Simulation summary

intermetallic Co4NiPd [#174] | r²SCAN | total magnetic moment 8.5 μB/formula unit
lithium yttrium tungsten oxide (LiY11W12O48) [#8] | r²SCAN+U (remark: the magnetic order is undecided) | total magnetic moment 10.00 μB/formula unit